DFT (r2SCAN) run on rhombohedral YSc3Fe8 (#160) finished: Drude plasma frequency = 3.17 eV, RMS Fermi velocity = 2.52 ×10⁵ m/s, interconnect figure of merit ρλ = 16.0 ×10⁻¹⁶ Ω m², smallest intraband plasma frequency = 3.04 eV, largest intraband plasma frequency = 3.24 eV, figure of merit ρλ along the optimal transport axis = 15.9 ×10⁻¹⁶ Ω m²
DFT (r2SCAN) run on cubic La6Mg4Pd13 (#229) finished: Drude plasma frequency = 2.66 eV, RMS Fermi velocity = 4.23 ×10⁵ m/s, interconnect figure of merit ρλ = 30.5 ×10⁻¹⁶ Ω m²
DFT (r2SCAN) run on BaAg3F12 (R-3c) finished: Drude plasma frequency = 0.49 eV, RMS Fermi velocity = 0.48 ×10⁵ m/s, interconnect figure of merit ρλ = 109 ×10⁻¹⁶ Ω m², smallest intraband plasma frequency = 0.23 eV, largest intraband plasma frequency = 0.79 eV, figure of merit ρλ along the optimal transport axis = 45.0 ×10⁻¹⁶ Ω m²
DFT (r2SCAN) run on monoclinic Ag7Te2Se2 (#8) finished: Drude plasma frequency = 2.24 eV, RMS Fermi velocity = 3.31 ×10⁵ m/s, interconnect figure of merit ρλ = 34.5 ×10⁻¹⁶ Ω m², smallest intraband plasma frequency = 1.14 eV, largest intraband plasma frequency = 2.79 eV, figure of merit ρλ along the optimal transport axis = 22.4 ×10⁻¹⁶ Ω m²
DFT (r2SCAN) run on Pd15Zn4Bi (P4/mmm) finished: Drude plasma frequency = 3.57 eV, RMS Fermi velocity = 2.88 ×10⁵ m/s, interconnect figure of merit ρλ = 14.3 ×10⁻¹⁶ Ω m², smallest intraband plasma frequency = 3.23 eV, largest intraband plasma frequency = 3.73 eV, figure of merit ρλ along the optimal transport axis = 13.5 ×10⁻¹⁶ Ω m²
DFT (r2SCAN) run on orthorhombic SrMgPdGa2 (#44) finished: Drude plasma frequency = 5.02 eV, RMS Fermi velocity = 6.36 ×10⁵ m/s, interconnect figure of merit ρλ = 14.1 ×10⁻¹⁶ Ω m², smallest intraband plasma frequency = 4.53 eV, largest intraband plasma frequency = 5.54 eV, figure of merit ρλ along the optimal transport axis = 13.0 ×10⁻¹⁶ Ω m²
DFT (r2SCAN) run on tetragonal RhCuSn4 (#140) finished: Drude plasma frequency = 2.87 eV, RMS Fermi velocity = 5.04 ×10⁵ m/s, interconnect figure of merit ρλ = 32.7 ×10⁻¹⁶ Ω m², smallest intraband plasma frequency = 2.60 eV, largest intraband plasma frequency = 3.34 eV, figure of merit ρλ along the optimal transport axis = 25.2 ×10⁻¹⁶ Ω m²
DFT (r2SCAN) run on HfMnPt2 (P4/mmm) finished: Drude plasma frequency = 5.34 eV, RMS Fermi velocity = 6.48 ×10⁵ m/s, interconnect figure of merit ρλ = 11.6 ×10⁻¹⁶ Ω m², smallest intraband plasma frequency = 3.46 eV, largest intraband plasma frequency = 6.07 eV, figure of merit ρλ along the optimal transport axis = 9.10 ×10⁻¹⁶ Ω m²